We ran r²SCAN on Mg2HfIr2Ag [P4/mmm] and found that its ρph(300 K) along the best-conducting direction (r2SCAN) is 4.91 μΩ·cm, its ratio of the largest to the smallest principal resistivity calculated with r2SCAN is 3.10, its phonon-limited resistivity at 77 K from the Ziman formula (r2SCAN) is 1.63 μΩ·cm, its phonon-limited (1/ρ)(dρ/dT) at room temperature from r2SCAN is 0.357 % per K, its Drude relaxation time at room temperature (r2SCAN) is 23.3 fs and its intraband plasma energy at the r2SCAN level is 4.84 eV.
When Sc2CuAl3 [No. 166] is calculated with r²SCAN, the ρph(300 K) along the best-conducting direction (r2SCAN) is 13.38 μΩ·cm, the ratio of the largest to the smallest principal resistivity calculated with r2SCAN is 1.29, the phonon-limited resistivity at 77 K from the Ziman formula (r2SCAN) is 1.75 μΩ·cm, the phonon-limited (1/ρ)(dρ/dT) at room temperature from r2SCAN is 0.385 % per K, the Drude relaxation time at room temperature (r2SCAN) is 13.5 fs and the intraband plasma energy at the r2SCAN level is 4.81 eV.